First-principles data

When tetragonal LaZnSbO (P4/nmm, #129) is calculated with r²SCAN with spin–orbit coupling (remark: The undoped crystal's own electrons and holes change the coefficient by 10 μV/K or more up to 10¹⁹ per cm³ at 300 K, up to 10²⁰ at 600 K and up to 10²⁰ at 900 K, and the second set's often at heavier doping and lower temperature too. Those values, of which some even have their sign reversed, hang on the gap, and on giving electrons and holes the same relaxation time. r2SCAN can close a real gap. HSE06 gives these bands a gap of 0.36 eV), the thermoelectric power of the undoped crystal at 300 K with density-of-states scattering is -84 μV K⁻¹, the thermoelectric power of the undoped crystal at 600 K with density-of-states scattering is -103 μV K⁻¹ and the thermoelectric power of the undoped crystal at 900 K with density-of-states scattering is -108 μV K⁻¹. We ran HSE on monoclinic InAl<sub>2</sub>Ga<sub>2</sub>BP<sub>6</sub> (Cm, #8) and found that its calculated density is 3.548 g/cm^3, its mean nearest-neighbor separation is 2.247 Å, its cell parameter a is 19.89 Å, its lattice parameter b is 3.804 Å, its unit cell dimension c is 6.619 Å and its lattice parameter β (conventional cell) is 109.4 degrees. When Au5ZnBi (P4/mmm) is calculated with r²SCAN, the volume-specific absorption cross-section σ<sub>abs</sub>/V of a small sphere in H₂O (400–700 nm) is 19 μm²/μm³ and the volume-specific absorption cross-section σ<sub>abs</sub>/V of a small sphere in H₂O (700–1350 nm) is 2.1 μm²/μm³. When monoclinic Ti<sub>2</sub>Pd<sub>2</sub>SnGe (Pm, #6) is calculated with r²SCAN, the formation energy per atom is -0.64 eV per atom. We ran r²SCAN+rVV10 on FrYZnSe3 (Cmcm) and found that its Zn quadrupolar coupling constant C<sub>Q</sub> (absolute value) is 11.3 MHz and its maximum zinc nuclear quadrupole resonance (NQR) frequency is 3.38 MHz. When monoclinic Sc<sub>7</sub>Pt<sub>2</sub>S<sub>2</sub> (C2/m, #12) is calculated with r²SCAN, the modulus of elasticity in shear is 38 GPa and the Young modulus is 99 GPa. When NiAs-type CrSb is calculated with r²SCAN, the N(E<sub>F</sub>) including spin-orbit coupling is 0.39 per eV per atom. When a (101) slab of monoclinic Na<sub>5</sub>Ta<sub>12</sub>N<sub>20</sub> (C2/m, #12) is calculated with r²SCAN, the WF is 3.00 eV. When tetragonal SrPbSe<sub>2</sub> (P4/mmm, #123) is calculated with HSE, the formation energy per atom is -1.45 eV per atom. When SrAg2GaGe (Imm2) is calculated with r²SCAN, the Ag 4d electron count per atom (filled states) is 9.8, the silver 4d band centre (filled states only, Fermi level at zero) is -5.15 eV, the Ga 4s electron count per atom (filled states) is 1.4, the gallium 4s band centre (filled states only, Fermi level at zero) is -6.14 eV, the Ga 4p electron count per atom (filled states) is 2.5 and the gallium 4p band centre (filled states only, Fermi level at zero) is -2.93 eV. When triclinic SiGeN<sub>2</sub>O (P1, #1) (+0.75% isotropic strain within the (001) plane) is calculated with r²SCAN, the min. optical phonon freq. at Γ (imag. as negative) is 150.9 cm⁻¹. We ran r²SCAN on hexagonal Nb<sub>4</sub>ZnGeC<sub>2</sub> (P-6m2, #187) and found that its Nb 4d electron count per atom (filled states) is 4.2, its niobium 4d band centre (filled states only, Fermi level at zero) is -3.10 eV, its Zn 3d electron count per atom (filled states) is 9.9, its zinc 3d band centre (filled states only, Fermi level at zero) is -6.90 eV, its Ge 4s electron count per atom (filled states) is 1.3 and its germanium 4s band centre (filled states only, Fermi level at zero) is -9.05 eV.